Simulation summary

HSE06 + SOC gives hole transport in defect-spinel Al2S3 a peak thermoelectric power factor per relaxation time at room temperature of 15 ×10¹⁰ W/(m K² s), a peak thermoelectric power factor per relaxation time at 600 K of 21 ×10¹⁰ W/(m K² s) and a peak thermoelectric power factor per relaxation time at 900 K of 23 ×10¹⁰ W/(m K² s).
r2SCAN gives skutterudite CoP3 a 11 component of the elastic stiffness tensor in Voigt notation of 344 GPa, a 12 component of the elastic stiffness tensor in Voigt notation of 64.7 GPa and a 44 component of the elastic stiffness tensor in Voigt notation of 125 GPa.
r²SCAN+U gives Cs2LiTi3F12 (R-3m) an electron effective mass of 23.00 m_e.
HSE06 gives Pb3CdF8 (Pm-3m) a theoretical E_g^dir of 5.64 eV, a theoretical band-gap energy (incl. SOC) of 5.37 eV and a theoretical lowest direct energy gap with spin–orbit effects of 5.37 eV.